Simulation summary

* ordered CuAl0.5Ga0.5O2 in #164: DFT (PBE) elastic constant C33 485.6 GPa, elastic constant C44 33.84 GPa, Poisson's ratio (Hill average) 0.313, longitudinal speed of sound in a polycrystal 6.727 km/s, transverse speed of sound in a polycrystal 3.510 km/s, elastic Debye temperature 528.3 K
* NbZr2CN2 in #107: DFT (PBEsol) elastic constant C33 596.5 GPa, elastic constant C44 134.9 GPa, Poisson's ratio (Hill average) 0.241, longitudinal speed of sound in a polycrystal 8.186 km/s, transverse speed of sound in a polycrystal 4.780 km/s, elastic Debye temperature 696.4 K
* VWN in #129: DFT (PBEsol) elastic constant C33 531.3 GPa, elastic constant C44 116.0 GPa, Drude plasma energy (mean over directions) 6.378 eV, Drude plasma energy (in the basal plane) 7.605 eV, Drude plasma energy (along c) 2.520 eV, resistivity times mean free path, ρλ (mean over directions) 8.314 10⁻¹⁶ Ω m²
* w-BN: rev-vdW-DF2 elastic constant C33 1022 GPa, elastic constant C44 330.3 GPa, Poisson's ratio (Hill average) 0.118, Vickers hardness (empirical estimate) 58.01 GPa, longitudinal speed of sound in a polycrystal 16.00 km/s, transverse speed of sound in a polycrystal 10.53 km/s; vs expt.: Knoop hardness 34 GPa (wurtzite (w-BN)), longitudinal speed of sound 16000 m/s, or 16 km/s (wurtzite, orientational average, inelastic X-ray scattering), transverse speed of sound 11450 m/s, or 11.45 km/s (wurtzite, orientational average, inelastic X-ray scattering); BN (cubic, F-43m): Poisson's ratio 0.15